Simulation summary

tungsten tetrachloride in P-1, triclinic by r²SCAN+U+rVV10 -> √⟨u²⟩ per Cartesian component for W at 0 K 0.036 Å, √⟨u²⟩ per Cartesian component for Cl at 0 K 0.060 Å
ThCs2Cl6 in P-3m1, trigonal by r²SCAN+rVV10 -> √⟨u²⟩ per Cartesian component for Cs at 0 K 0.052 Å, √⟨u²⟩ per Cartesian component for Th at 0 K 0.037 Å, √⟨u²⟩ per Cartesian component for Cl at 0 K 0.070 Å
Ti5Si4 in P4_12_12, tetragonal by r²SCAN -> √⟨u²⟩ per Cartesian component for Ti at 0 K 0.040 Å, √⟨u²⟩ per Cartesian component for Si at 0 K 0.046 Å
BiSrBa2O6 in P2_1/c, monoclinic by r²SCAN -> √⟨u²⟩ per Cartesian component for Ba at 0 K 0.041 Å, √⟨u²⟩ per Cartesian component for Sr at 0 K 0.039 Å, √⟨u²⟩ per Cartesian component for Bi at 0 K 0.030 Å, √⟨u²⟩ per Cartesian component for O at 0 K 0.069 Å
Al3MnMg2S8 in R-3m, rhombohedral by r²SCAN -> √⟨u²⟩ per Cartesian component for Mg at 0 K 0.056 Å, √⟨u²⟩ per Cartesian component for Mn at 0 K 0.045 Å, √⟨u²⟩ per Cartesian component for Al at 0 K 0.054 Å, √⟨u²⟩ per Cartesian component for S at 0 K 0.051 Å
orthorhombic Pr2SiO4Te by r²SCAN -> √⟨u²⟩ per Cartesian component for Pr at 0 K 0.034 Å, √⟨u²⟩ per Cartesian component for Si at 0 K 0.040 Å, √⟨u²⟩ per Cartesian component for O at 0 K 0.055 Å, √⟨u²⟩ per Cartesian component for Te at 0 K 0.038 Å
K2CuNbSe4 in Fddd by r²SCAN+rVV10 -> √⟨u²⟩ per Cartesian component for K at 0 K 0.071 Å, √⟨u²⟩ per Cartesian component for Cu at 0 K 0.053 Å, √⟨u²⟩ per Cartesian component for Nb at 0 K 0.039 Å, √⟨u²⟩ per Cartesian component for Se at 0 K 0.051 Å
GdSeO3Cl in Pnma, orthorhombic by r²SCAN -> √⟨u²⟩ per Cartesian component for Gd at 0 K 0.034 Å, √⟨u²⟩ per Cartesian component for Se at 0 K 0.041 Å, √⟨u²⟩ per Cartesian component for Cl at 0 K 0.068 Å, √⟨u²⟩ per Cartesian component for O at 0 K 0.067 Å